Computed values

Sr2ZnPN [P21/m]
functional: r²SCAN+SOC
relaxation-time-normalized electrical conductivity of the undoped crystal along its most conductive axis at 600 K: 0.00024 ×10¹⁸ per Ω m s
relaxation-time-normalized electrical conductivity of the undoped crystal along its most conductive axis at 900 K: 0.020 ×10¹⁸ per Ω m s
undoped conductivity-to-relaxation-time ratio in the second most conductive principal direction at 600 K: 6e-05 ×10¹⁸ per Ω m s
undoped conductivity-to-relaxation-time ratio in the second most conductive principal direction at 900 K: 0.0046 ×10¹⁸ per Ω m s
σ3/τ (undoped, 600 K): 3.1e-05 ×10¹⁸ per Ω m s
σ3/τ (undoped, 900 K): 0.0024 ×10¹⁸ per Ω m s

ZrBeSi [P63/mmc]
functional: HSE06+SOC
intrinsic σ/τ at 300 K: 110 ×10¹⁸ per Ω m s
intrinsic σ/τ at 600 K: 130 ×10¹⁸ per Ω m s
intrinsic σ/τ at 900 K: 150 ×10¹⁸ per Ω m s

SrAg2SnSe2S2 [C2, monoclinic]
functional: r²SCAN+SOC
remark: The undoped crystal's own electrons and holes change the coefficient by 10 μV/K or more up to 10¹⁸ per cm³ at 600 K and up to 10¹⁹ at 900 K, and the second set's often at heavier doping and lower temperature too. Those values hang on the gap, and on giving electrons and holes the same relaxation time. r2SCAN usually makes a gap too narrow. HSE06 gives these bands a gap of 0.83 eV
intrinsic σ/τ at 300 K: 0.00075 ×10¹⁸ per Ω m s
intrinsic σ/τ at 600 K: 0.072 ×10¹⁸ per Ω m s
intrinsic σ/τ at 900 K: 0.41 ×10¹⁸ per Ω m s

CeSiO4 [I41/amd, tetragonal]
functional: r²SCAN+SOC
intrinsic σ/τ at 900 K: 0.0010 ×10¹⁸ per Ω m s